Calculated properties

Zr4C2TeSe (space group P-6m2); AM05; volume of the unit cell 134.1 Å³; number of formula units Z 1; volume per atom 16.76 Å³
titanium copper arsenide (TiCu2As2) (space group #164); DFT-r2SCAN; volume of the unit cell 79.55 Å³; number of formula units Z 1
TiSnSi2O8 (space group #71); DFT-PBE; cell volume (Z = 2) 234.4 Å³
GeSi2N4 (space group #11); PET-MAD-S 1.6 (machine-learned potential); conventional cell volume (14 atoms) 153.9 Å³
yttrium indium carbide (Y2InC) (space group #194); DFT-PBEsol; cell volume (Z = 2) 177.5 Å³
NiGa16Sn7O40 (space group Pmm2); r²SCANh; cell volume V 737.9 Å³; number of formula units Z 1
intermetallic Mg4In3Cd (space group #123); PET-OMat-S (machine-learned potential) (remark: doubtful: it relaxed to a cell whose proportions differ from the given one's by over 8%); unit cell volume (Z = 1) 184.9 Å³; volume per atom 23.11 Å³
nickel manganese oxide (Ni4MnO5) (space group #194); r²SCAN+U; cell volume V (20 atoms) 189.8 Å³